Simulation summary

1. Sr5O14P3 in P63/m: r²SCAN bulk modulus of elasticity 82.0 GPa
2. Au2Ca2Sr in Cmc21: r²SCAN unscreened Drude plasma energy 2.85 eV, lowest of the three principal unscreened plasma energies 2.74 eV, plasmonic figure of merit −ε′/ε″ at 633 nm 1.1, solar absorptance of an opaque sample 34 %, visible light transmittance of a 10 nm film 49 %